DFT results

## Ta2Ni3Zn (space group P63/mmc)
r2SCAN results
cell volume V: 157.0 Å³
number of formula units Z: 2

## Hf5CuSn3 (space group P63/mcm)
PET-MAD-S 1.6 (machine-learned potential) results
unit cell volume: 364.7 Å³
number of formula units Z: 2

## Al2Se3 (space group R-3c)
r2SCAN results
unit cell volume (hexagonal axes): 614.4 Å³
number of atoms in the cell: 30
volume per atom: 20.48 Å³

## Rb2NbVO2I8 (space group P-1)
r2SCAN+D3(BJ) results
unit cell volume: 461.6 Å³
number of atoms in the cell: 14